Computed values

r²SCAN+rVV10 predicts that Rb<sub>3</sub>Sc<sub>3</sub>ThTe<sub>8</sub> (rubidium scandium thorium telluride) [R-3m, No. 166] has a C<sub>v</sub>(50 K) of 195 J/(mol K), a C<sub>v</sub>(100 K) of 303 J/(mol K), a C<sub>v</sub>(200 K) of 352 J/(mol K), a C<sub>v</sub>(298 K) of 364 J/(mol K), a C<sub>v</sub>(600 K) of 372 J/(mol K) and a C<sub>v</sub>(1000 K) of 374 J/(mol K).
r²SCAN predicts that intermetallic Y<sub>3</sub>Sc<sub>2</sub> [C2/c, No. 15] has a distance to the convex hull of 39 meV/atom, an E<sub>coh</sub> per atom of 4.04 eV atom⁻¹, a DOS at E<sub>F</sub> of 0.94 per eV per atom, a band value of the electronic specific heat coefficient of 11.10 mJ/(mol K²) and a mass density of 3.93 g/cm³.
r²SCAN+rVV10 gives ordered CuAlTe<sub>1.5</sub>S<sub>0.5</sub> [C2, No. 5] a phonon entropy at 50 K of 19.6 J/(mol K), a phonon entropy at 100 K of 52.0 J/(mol K), a phonon entropy at 200 K of 102.8 J/(mol K), a phonon entropy at 298 K of 138.4 J/(mol K), a phonon entropy at 600 K of 204.8 J/(mol K) and a phonon entropy at 1000 K of 255.2 J/(mol K).
PBEsol+DMFT predicts that TiVSn<sub>2</sub>S<sub>8</sub> (titanium vanadium tin sulfide) [P-3m1, No. 164] (biaxially strained by -3.6% in the (0001) plane, cell otherwise fixed) has a Sommerfeld constant of 25.76 mJ/(mol K²).
PBEsol+DMFT predicts that Pt<sub>3</sub>TiSe<sub>6</sub>Te<sub>2</sub> [P3m1, No. 156] (at the lattice parameters of HfPt<sub>3</sub>Se<sub>6</sub>Te<sub>2</sub>) has a Sommerfeld constant of 10.45 mJ/(mol K²).
r²SCAN predicts that Ba3V2O3S4 [P63] has a phonon entropy at 50 K of 46 J/(mol K), a phonon entropy at 100 K of 127 J/(mol K), a phonon entropy at 200 K of 264 J/(mol K), a phonon entropy at 298 K of 362 J/(mol K), a phonon entropy at 600 K of 554 J/(mol K) and a phonon entropy at 1000 K of 703 J/(mol K).
r²SCAN gives Y2Mg2Ni15 [R-3m] a distance to the convex hull of 50 meV/atom, an E<sub>coh</sub> per atom of 4.48 eV atom⁻¹, a DOS at E<sub>F</sub> of 0.83 per eV per atom, a band value of the electronic specific heat coefficient of 37.0 mJ/(mol K²) and a mass density of 7.58 g/cm³.
r²SCAN, quasi-harmonic to first order, at constant pressure, with the electrons' part, if any gives Sn7Pt2Bi2Tm9SmGe2SiO42 [C2/m] a heat capacity at constant pressure at 300 K (r2SCAN) of 1287 J/(mol K).